r2SCAN gives the Y-Sc-Zn compound Y₂ScZn₂ (Immm, orthorhombic) an energy above hull of 77 meV/atom, a cohesive energy of 3.29 eV/atom, a states at Fermi level of 0.94 per eV per atom, an unenhanced Sommerfeld coefficient of 11.15 mJ/(mol K²) and a density of 4.86 g/cm³.